First-principles data

compound & symmetry & method & calculated band gap [eV] \\
\hline
RbCr(C₂O₄)₂·2H₂O & #12 & HSE06 & 4.99 \\